Calculations on SrZnInSi2 (space group Imm2, #44) with HSE06 yield a volume of the conventional unit cell (Z = 2) of 217.6 Å³.
With r2SCAN+rVV10, we obtain for NiCuS2 (space group P-4m2, #115) a volume of the conventional unit cell of 67.06 Å³, a number of atoms in the cell of 4 and a volume per atom of 16.76 Å³.
With PET-MAD-S 1.6 (machine-learned potential), we obtain for gamma-CuTi-type ZrAg a volume of the conventional unit cell (Z = 2) of 80.47 Å³ and a volume per atom of 20.12 Å³.
Calculations on BaSrCdF6 (space group Imm2) with r2SCAN yield a volume of the conventional unit cell of 291.5 Å³ and a number of atoms in the cell of 18.
Calculations on Mg5Rh4Pt (space group P4/mmm) with PBEsol yield a volume of the conventional unit cell of 147.5 Å³, a number of formula units Z of 1 and a volume per atom of 14.75 Å³.
Calculations on Bi (space group Im-3m) with r2SCAN+D3(BJ) yield a volume of the conventional unit cell of 60.61 Å³, a number of atoms in the cell of 2 and a volume per atom of 30.31 Å³.
With PBEsol, we obtain for Li2ZrWO6 (space group R3, #146) a volume of the conventional unit cell (hexagonal axes) of 320.4 Å³, a number of atoms in the cell of 30 and a volume per atom of 10.68 Å³.
Calculations on MgNiO2 (space group P3m1, #156) with rigid-ion Morse (force field) yield a volume of the conventional unit cell (12 atoms) of 112.3 Å³.